DFT results

Compound & Space group & Case & Theory & Remark & Result \\
\hline
palladium gallium chromium oxide (PdGaCrO$_6$) & P4$_2$nm & - & HSE06 & - & calculated direct band gap 0.95 eV \\
Hg-Tl compound Hg$_3$Tl & Pm-3m & - & r²SCAN & - & incompressibility 27 GPa \\
Mn-Ga compound Mn$_2$Ga$_5$ & P4/mbm & - & PBEsol+DMFT at 600 K with a fixed double counting & - & magnetic-ion contribution to the states at the poorer edge of the DMFT gap (0 if there is no gap or a wide band sets it) 0.00 %; DMFT average long-lived local moment per Mn atom 2.22 μB \\
CoAsO$_4$ & C2/m & - & MACE-MPA-0+D3(BJ) (machine-learned potential) & - & incompressibility 76 GPa \\
Y-Pt-Al compound Y$_2$PtAl$_3$ & R-3m & - & LDA & - & E$_{form}$ -0.8 eV atom⁻¹ \\
silver titanium vanadium telluride (Ag$_2$TiV$_2$Te$_6$) & C2/m & - & r2SCAN+rVV10 & - & D(E$_F$) 0.23 per eV per atom \\
magnesium zinc oxide (Mg$_3$ZnO$_4$) & Cmmm & (010) surface, outermost layer MgZnO$_2$, subsurface Mg$_2$O$_2$ and, on the other side, outermost layer Mg$_2$O$_2$, subsurface MgZnO$_2$ & r²SCAN & - & surface energy γ̄ (mean of top and bottom surfaces) 1.02 J m-2; occupied surface-state energy referenced to the valence band top 0.25 eV; unoccupied surface-state position below the conduction band edge 0.67 eV; directionally averaged mean tensile surface stress f 3.7 N/m \\
junction between gallium arsenide and Al$_{0.8125}$Ga$_{0.1875}$As$_{0.4375}$P$_{0.5625}$, (001) orientation, at the in-plane lattice constant of GaAs & - & - & HSE06 with spin–orbit coupling & - & conduction band offset E$_c$(second layer) − E$_c$(first layer) -0.0600 eV; valence band offset E$_v$(first layer) − E$_v$(second layer) 0.654 eV; calculated bandgap of the first layer 1.30 eV; calculated bandgap of the second layer 1.90 eV \\
Ba$_7$Fe(BO$_3$)$_6$ & R-3 & - & r2SCAN+U & - & number of electrons in occupied 2p states per O atom 5.1; barycentre of the filled part of the O 2p band referenced to the Fermi energy -2.39 eV \\
copper silicide (Cu$_5$Si) & P-62m & (10-10) surface, 3.8 Å film & r²SCAN & - & mean density of states in a window of roughly ±0.2 eV centred on E$_F$ 0.326 states/eV per atom \\
Eu$_2$TeI$_2$ & R-3m & - & HSE06 & - & calculated monolayer band gap 2.00 eV \\
Fe4Ge3As & Pm & - & r²SCAN & - & E$_{form}$ 0.0 eV atom⁻¹ \\
TlAuBr$_2$Cl$_2$ & C2/c & - & r2SCAN+rVV10 & - & hole effective mass along the b axis 1.9 m_e; hole effective mass at 19 degrees from the crystallographic c direction 3.8 m_e; hole effective mass at 19° from the normal to the bc plane 6.8 m_e \\
Ca$_3$Ag$_3$SbP$_2$ & P-62m & - & HSE06 & - & calculated direct band gap 0.10 eV; calculated E$_{gap}$ with SO coupling 0.08 eV; calculated minimum direct band gap with spin-orbit coupling 0.08 eV \\
Mn5Pd6Sn & P2/m & - & r²SCAN & - & density of states at the Fermi level with spin-orbit coupling 0.34 per eV per atom \\
lutetium orthovanadate (100) deposited on beryllium sulfide (111)B & - & - & r2SCAN+rVV10 with HSE06 band edges & - & valence band offset E$_v$(film) − E$_v$(substrate) -3.45 eV; conduction band offset E$_c$(film) − E$_c$(substrate) -3.11 eV \\
sodium gold oxide (NaAuO$_2$) & Cmcm & - & r²SCAN & - & electron density-of-states effective mass 1.7 m_e; 300 K effective density of conduction-band states N$_C$ 5.4e+19 per cm³; energy distance from the lowest conduction band to the next 0.00 eV; hole eff. mass 2.2 m_e; effective hole mass for density of states calculations 2.6 m_e; N$_V$ (300 K) 1.1e+20 per cm³ \\
HoB2 & P6/mmm & - & r²SCAN & - & reflectance at 450 nm 29 %; reflectance at 550 nm 34 %; reflectance at 633 nm 36 %; reflectance at 650 nm 36 % \\
La2AgAu3Zn4 & P-4m2 & - & r²SCAN & metallic, and in good metals electrons carry most of the heat & bulk modulus divided by modulus of rigidity 7.08; longitudinal elastic wave velocity (v$_l$) 3.28 km s⁻¹; shear sound velocity 1.13 km s⁻¹; average sound speed v$_{avg}$ 1.29 km s⁻¹; Debye temperature T$_D$ 139 K; minimum lattice contribution to the thermal conductivity 0.41 W/mK \\
Sr-Ca-Au compound SrCa$_3$Au$_4$ & P4/mmm & - & r²SCAN & - & Drude plasma energy ħΩ_p 6.01 eV; Fermi-surface rms average of v$_F$ 7.18 ×10⁵ m/s; ρλ 10.5 ×10⁻¹⁶ Ω m²; plasma frequency along the direction where it is lowest 5.98 eV; maximum plasma frequency 6.02 eV; resistivity scaling figure of merit ρλ for the best axis 10.5 ×10⁻¹⁶ Ω m² \\
P63/mmc AuSn(10-11) on Fm-3m NdSb(100) & - & - & r2SCAN+rVV10 & - & work of separation per unit area 1.21 J m-2; minimum atom–atom distance between film and substrate 2.81 Å; work function difference (film minus the substrate) 0.65 eV \\
MAB phase Mn$_2$AlB$_2$ & - & - & r²SCAN & without LO-TO splitting & highest Γ-point phonon frequency 867 cm⁻¹ \\
RbPaSe2Cl & P21/m & - & r2SCAN+rVV10 & - & m$_e$* 18.00 m_e \\
P in place of Ge at the interface of NiGe(101) on Ge(111) & - & 0.9×10¹⁴ per cm² & r²SCAN & the reference site may not be converged; an idealized interface; this method failed its lab check & E$_{seg}$ (from bulk Ge) -1.21 eV; segregation energy from bulk NiGe -0.15 eV \\
YAu3 & Pmmn & - & PET-OMat (a learned potential that was trained on PBE), at its own relaxed structure and not DFT's & - & E$_{form}$ -0.7 eV atom⁻¹ \\
magnesium platinum germanide (Mg$_2$Pt$_5$Ge) & Pbam & - & r²SCAN & - & Pt 5d projected DOS at the Fermi level (states/eV per Pt atom) 0.094; Ge 4s projected DOS at the Fermi level (states/eV per Ge atom) 0.024; Ge 4p projected DOS at the Fermi level (states/eV per Ge atom) 0.13 \\
(10-1)-oriented AgMn(PO$_4$)$_2$ surface & C2/m & outermost layer O, subsurface O and 2 O & r²SCAN & - & surface energy σ 0.7 J m-2 \\
Heusler ScPd$_2$Sn & - & - & r²SCAN & - & pressure coefficient of the highest-frequency mode 3.2 cm-1/GPa; mode gamma of the highest-energy phonon 2.15; minimum mode Grüneisen parameter for frequencies at or above 50 cm-1 2.15; bulk modulus 137 GPa \\
ZrCuGa & F-43m & (110) surface, 10.5 Å film & r2SCAN+rVV10 & - & surface energy σ 2.3 J m-2 \\
RbHS & P2$_1$/m & +0.75% biaxial strain in the (010) plane & RS-DDH & - & calculated E$_{gap}$ 5.8 eV \\
U-Rh-In compound URhIn & P-62m & - & r²SCAN & - & mean Bader charge on uranium atoms 1.38 e; mean Bader charge on rhodium atoms -1.36 e; mean Bader charge on indium atoms -0.02 e \\
magnesium cadmium sulfide (MgCd$_2$S$_3$) & Cmc2$_1$ & p-type conduction & HSE06 with spin–orbit coupling & - & largest ratio of power factor to scattering time at 300 K 12 ×10¹⁰ W/(m K² s); largest ratio of power factor to scattering time at 600 K 33 ×10¹⁰ W/(m K² s); largest ratio of power factor to scattering time at 900 K 50 ×10¹⁰ W/(m K² s) \\